Calculations on NbTaMgO6 [P42nm] with DFT (PBEsol) yield a cell volume (18 atoms) of 204.7 Å³.
With PBE+U, we obtain for Eu6Mg23Si [Fm-3m] a unit cell volume of 3263 Å³ and a number of atoms in the cell of 120.
Calculations on IrSbTe [P213] with r2SCAN meta-GGA yield a cell volume (12 atoms) of 268.1 Å³ and a volume per atom of 22.34 Å³.
With r2SCAN meta-GGA, we obtain for Cd4SeTe3 [I-42m] a unit cell volume of 537.1 Å³ and a number of formula units Z of 2.
Calculations on IrRb4O4 [C2/m] with r2SCANh yield a cell volume (Z = 2) of 383.8 Å³.
With r2SCAN meta-GGA, we obtain for CoFeB2 [I-4m2] a volume of the conventional unit cell (Z = 4) of 125.6 Å³ and a volume per atom of 7.850 Å³.
With SevenNet-0 (machine-learned potential), we obtain for FeBi2SnO6 [R3] a cell volume V (hexagonal axes) of 419.3 Å³ and a number of formula units Z of 3.
With r2SCAN+rVV10, we obtain for Ca10AlTi8NbSi10O50 [P-1] a unit cell volume (80 atoms) of 910.4 Å³.
Calculations on Ba2RbP5O15 [Pc] with vdW-DF3-opt2 yield a unit cell volume (46 atoms) of 686.8 Å³.
Calculations on epsilon-Cu15Si4 with r2SCAN meta-GGA yield a cell volume (Z = 4) of 888.4 Å³.
With r2SCAN+rVV10, we obtain for SnO [Pmn21] a cell volume V (Z = 2) of 75.50 Å³.
Calculations on InGa3PAs3 [Pmm2] with r2SCAN meta-GGA yield a unit cell volume of 187.4 Å³ and a number of formula units Z of 1.
Calculations on IrUSi3 [I4mm] with r2SCAN meta-GGA yield a volume of the conventional unit cell (10 atoms) of 171.0 Å³ and a volume per atom of 17.10 Å³.
With r2SCAN+rVV10, we obtain for VMg2N3 [Cmc21] a volume of the conventional unit cell (Z = 4) of 285.1 Å³.
With MACE-MPA-0+D3(BJ) (machine-learned potential), we obtain for RuSn2TiBa4O12 [R-3m] a unit cell volume (hexagonal axes) of 861.3 Å³, a number of formula units Z of 3 and a volume per atom of 14.36 Å³.
Calculations on Bi5MgLa3 [P63/mcm] with r2SCAN+rVV10 yield a conventional cell volume of 545.0 Å³ and a number of formula units Z of 2.